Calculations on amorphous Al2O3-La2O3-Y2O3-TiO2 (molar ratio 46.7:28:12.1:13.1) with r²SCAN+rVV10 (remark: a learned potential made the glass) yield a minimum thermal conductivity at 300 K (Cahill-Pohl model) of 0.97 W/m-K, a Cahill minimum lattice thermal conductivity κ_min at high temperature of 1.1 W/m-K, a v_L of 5.56 km s⁻¹ and a transverse acoustic velocity of 2.86 km s⁻¹.
Calculations on amorphous SiO2-Al2O3-SrO-B2O3 (molar ratio 68.6:14.2:13:4.1) with r²SCAN+rVV10 (remark: a learned potential made the glass) yield a minimum thermal conductivity at 300 K (Cahill-Pohl model) of 0.99 W/m-K, a Cahill minimum lattice thermal conductivity κ_min at high temperature of 1.1 W/m-K, a v_L of 5.39 km s⁻¹ and a transverse acoustic velocity of 3.19 km s⁻¹.
Calculations on amorphous Ga39In39Zn22 oxide with r²SCAN+rVV10 (remark: a learned potential made the glass) yield a minimum thermal conductivity at 300 K (Cahill-Pohl model) of 0.94 W/m-K, a Cahill minimum lattice thermal conductivity κ_min at high temperature of 1.0 W/m-K, a v_L of 5.11 km s⁻¹ and a transverse acoustic velocity of 2.56 km s⁻¹.
Calculations on amorphous GeO2-Ga2O3-SnO2-WO3 (molar ratio 34.3:14.3:28.6:22.9) with r²SCAN+rVV10 (remark: a learned potential made the glass) yield a minimum thermal conductivity at 300 K (Cahill-Pohl model) of 0.75 W/m-K, a Cahill minimum lattice thermal conductivity κ_min at high temperature of 0.81 W/m-K, a v_L of 4.07 km s⁻¹ and a transverse acoustic velocity of 2.27 km s⁻¹.